Calculated properties

According to r²SCAN, SrN [C2/m, monoclinic] (at 300 K) has a median speed of heat-carrying phonons along the highest-κ direction of 1.9 km/s.

According to r2SCAN+rVV10, C9H17NO2 [P-1] has an E<sub>f</sub> of -0.30 eV/atom.

According to PBEsol+DMFT at 600 K with a fixed double counting, Ta<sub>3</sub>S<sub>2</sub> [I4/mmm, tetragonal] has a share of the density of states projected onto magnetic ions at the poorer gap edge in dynamical mean-field theory (0 if there is no gap or a wide band sets it) of 0.00 %.

According to r²SCAN, LaPdZn2Si [Imm2] has a zz component of the La electric-field-gradient tensor in its principal axis system of -4.14 ×10²¹ V/m², a η<sub>Q</sub>(La) of 0.80, a La quadrupolar coupling constant C<sub>Q</sub> (absolute value) of 20.6 MHz, a position of the highest-frequency peak in the lanthanum NQR spectrum of 4.12 MHz, a zz component of the Pd electric-field-gradient tensor in its principal axis system of -4.89 ×10²¹ V/m² and a η<sub>Q</sub>(Pd) of 0.48.

According to r²SCAN, ZrTaMn2Ir2Al2 [P-4m2] has a n(Ir 5d) per atom summed over filled states of 8.0, a centre of gravity of the occupied Ir 5d states with respect to the Fermi energy of -3.78 eV, a n(Al 3p) per atom summed over filled states of 2.6 and a centre of gravity of the occupied Al 3p states with respect to the Fermi energy of -3.83 eV.

At the r²SCAN level, ZnIr [C2/m, monoclinic] shows an average QTAIM atomic volume of Ir of 17.3 Å^3 and an average QTAIM atomic volume of Zn of 10.4 Å^3.

According to r2SCAN+rVV10, Bi<sub>2</sub>CaF<sub>12</sub> [P-1, triclinic] has an elastic constant C<sub>11</sub> of 30.5 GPa, an elastic constant C<sub>12</sub> of 8.3 GPa, an elastic constant C<sub>13</sub> of 13.2 GPa, an elastic constant C<sub>22</sub> of 34.6 GPa, an elastic constant C<sub>23</sub> of 20.6 GPa and an elastic constant C<sub>33</sub> of 38.7 GPa.

According to DD-RSH-CAM, a vacancy on the F sublattice in GaInBaF<sub>6</sub> [P3m1, trigonal] (site 3d at 0.51 0.49 0.9) has a (+/−) thermodynamic transition level above the valence band edge of 3.56 eV and a (+/−) thermodynamic transition level below the conduction band edge of 2.79 eV.